First-principles data

hexagonal Laves phase Fe2Ta; r²SCAN+rVV10; unit cell volume (12 atoms): 160.3 Å³
AlCu3Sr4 in #25; DFT-r2SCAN; unit cell volume: 237.0 Å³; number of atoms in the cell: 8
CuAu2 in #12; r²SCAN+rVV10; unit cell volume: 91.79 Å³; number of atoms in the cell: 6; volume per atom: 15.30 Å³
strontium zinc oxysulfide (SrZnOS) in #186; r²SCAN+rVV10; unit cell volume (8 atoms): 151.4 Å³
NaLiTa2S4 in P-3m1; DFT-PBEsol; unit cell volume: 131.0 Å³; number of formula units Z: 1
B4As3P in P-43m; PET-OMat-S (machine-learned potential); unit cell volume: 107.3 Å³; number of atoms in the cell: 8; volume per atom: 13.41 Å³
Hf6MnCa7N14 in #148; DFT-r2SCAN; unit cell volume (hexagonal axes, Z = 3): 1070 Å³
Ni in Fd-3m; EAM (force field); unit cell volume: 279.0 Å³; number of atoms in the cell: 24
ScNaO2 in #70; DFT-r2SCAN; unit cell volume: 1092 Å³; number of formula units Z: 24; volume per atom: 11.37 Å³
L12 Pt3Ag in Pm-3m; DFT-HSE06; unit cell volume: 62.10 Å³; number of atoms in the cell: 4
ZrHfSiGe in #31; DFT-PBEsol; unit cell volume: 140.1 Å³; number of atoms in the cell: 8; volume per atom: 17.51 Å³
HFeSe2 in P-1; DFT-PBE; unit cell volume: 135.2 Å³; number of atoms in the cell: 8
hexagonal tungsten carbide in #187; PET-OMat (a learned potential that was trained on PBE), at its own relaxed structure and not DFT's; unit cell volume (Z = 1): 21.16 Å³; volume per atom: 10.58 Å³
PaBaKO4 in #123; DFT-r2SCAN; unit cell volume (Z = 2): 261.8 Å³; volume per atom: 18.70 Å³
CuTl3I4 in #217; DFT-r2SCAN; unit cell volume: 583.7 Å³; number of atoms in the cell: 16; volume per atom: 36.48 Å³
antiperovskite SnSc3C; DFT-PBE; unit cell volume: 93.26 Å³; number of formula units Z: 1